trigonal Pd₂AgCs₃F₉ (space group P3̄m1) was studied in r2SCAN, where its total spin moment equals 0.00 μB per formula unit.
Within r2SCAN+rVV10, monoclinic MnGeS₃ (space group C2/c) is found to have a total spin moment per formula unit of 0.00 μB.
monoclinic Pt₂PaTh (space group P2₁/m) was studied in r2SCAN (remark: the magnetic order is undecided), where its magnetic moment equals 0.00 μB per formula unit.
Hf2Ir2Co2SnAl (space group P-4m2) was studied in SCAN (remark: another spin order may be lower), where its total magnetic moment per formula unit equals 3.00 μB.
Within r2SCAN, MnNi6As (space group P4/mmm) is found to have a magnetic moment per formula unit of 6.97 μB.
Within PBEsol, orthorhombic Pd₃Ni₂Fe₃ (space group Cmmm) (remark: another spin order may be lower) is found to have a total magnetic moment of 10.92 μB per formula unit.
Within r2SCAN, orthorhombic SnPd₂Sr₂ (space group Fdd2) is found to have a magnetic moment of 0.00 μB per formula unit.
rhombohedral Cu₃AgI₄ (space group R3m) was studied in r2SCAN, where its total spin moment equals 0.00 μB/formula unit.
W3Mn (space group Fm-3m) was studied in HSE06, where its net moment equals 2.17 μB/formula unit.
hexagonal MnO (space group P6₃mc) was studied in HSE06 (remark: other calculations of this phase find no net moment), where its magnetic moment equals 5.0 μB/formula unit.
Within r2SCAN+rVV10, triclinic V₂Ni₂AgNaO₈ (space group P1̄) is found to have a net moment per formula unit of 0.00 μB.
Within rVV10, CrCl2I (space group Cmcm) (remark: not the ground state) is found to have a magnetic moment of 3.0 μB per formula unit.
Within PBE, L12 Fe₃Pt (space group Pm3̄m) is found to have a net moment of 8.54 μB/formula unit.
orthorhombic TiMnO₄ (space group Pmn2₁) was studied in r2SCAN, where its magnetic moment equals 0.00 μB/formula unit.
Pb8CrTi7O24 (space group Pm-3m) was studied in HSE06, where its total magnetic moment equals 0.00 μB/formula unit.
Within PBE, hexagonal OsCr₃H₂ (space group P6̄m2) is found to have a total magnetic moment of 0.00 μB/formula unit.
Within PBE, AlVO3 (space group R3c) is found to have a total spin moment of 2.0 μB per formula unit.
Within HSE06, tetragonal Zn₂Pd₃Ti (space group P4/mmm) is found to have a total magnetic moment of 0.87 μB per formula unit.
monoclinic Mn₂CuAsSe₄ (space group Cm) was studied in mBJ, where its net moment per formula unit equals 0.00 μB.
tetragonal Fe₃Mn₂LiO₈ (space group P4₃2₁2) was studied in r2SCAN+U, where its total spin moment equals 3.00 μB/formula unit.
Within HSE06, trigonal SrGe₃SiO₉ (space group P3) is found to have a magnetic moment per formula unit of 0.00 μB.
Within r2SCANh, monoclinic W₃BaO₁₀ (space group P2₁/c) is found to have a net magnetic moment of 0.00 μB/formula unit.
Within optPBE-vdW, tetragonal Zn₂Co₆C (space group P4/mmm) (remark: another spin order may be lower) is found to have a net moment per formula unit of 5.86 μB.
Within r2SCAN, tetragonal Al₁₅Mg₆Li₁₁As₄Se₈S₂₀ (space group P4̄2m) is found to have a total spin moment per formula unit of 0.00 μB.
Within r2SCAN, SrSn2O3 (space group P21/c) is found to have a total magnetic moment of 0.00 μB/formula unit.
VSTe (space group P3m1) was studied in rVV10 (remark: other calculations of this phase find no net moment), where its magnetic moment per formula unit equals 1.14 μB.
Within r2SCAN, cubic TaMgLaBaO₆ (space group F4̄3m) is found to have a net moment per formula unit of 0.00 μB.
Within r2SCAN+rVV10, cubic WTlCs₂Br₆ (space group Fm3̄m) is found to have a magnetic moment of 0.00 μB per formula unit.
Within r2SCAN, YSc3O6 (space group Ia-3) is found to have a total magnetic moment of 0.00 μB per formula unit.
Li4NiMoO6 (space group C2) was studied in r2SCAN+U, where its total magnetic moment per formula unit equals 2.00 μB.
trigonal Fe₂MgSr₃O₉ (space group P3m1) was studied in TASK, where its total spin moment equals 0.00 μB per formula unit.
Within r2SCAN+rVV10, tetragonal SnCdFr₂Po₄ (space group I4̄2m) is found to have a total magnetic moment of 0.00 μB/formula unit.